First-principles data

Q: What does r2SCAN give for Zr3CuC (Cmcm)?
A: The resistivity times mean free path along worst axis is 24.8 ×10⁻¹⁶ Ω m².

Q: What does r2SCAN give for Fe5CoGa2 (Pbam)?
A: The resistivity times mean free path along worst axis is 17.7 ×10⁻¹⁶ Ω m² and the spin polarisation of current is 67 %.

Q: What does r2SCAN give for MnCo₂ (P3̄m1)?
A: The resistivity times mean free path along worst axis is 8.89 ×10⁻¹⁶ Ω m² and the spin polarisation of current is 57 %.

Q: What does r2SCAN give for Sc₂PdGa₂ (P4/mbm)?
A: The resistivity times mean free path along worst axis is 28.3 ×10⁻¹⁶ Ω m².

Q: What does r2SCAN give for Ta5Ga2C3 (R-3m)?
A: The resistivity times mean free path along worst axis is 85.2 ×10⁻¹⁶ Ω m².

Q: What does r2SCAN give for CaY2Pd2 (P4/mbm)?
A: The resistivity times mean free path along worst axis is 18.7 ×10⁻¹⁶ Ω m².

Q: What does r2SCAN give for NbWMo₃ (C2/m)?
A: The resistivity times mean free path along worst axis is 9.65 ×10⁻¹⁶ Ω m².

Q: What does r2SCAN+rVV10 give for Ag₄Ge₂Te₅ (R3̄m)?
A: The resistivity times mean free path along worst axis is 87.9 ×10⁻¹⁶ Ω m².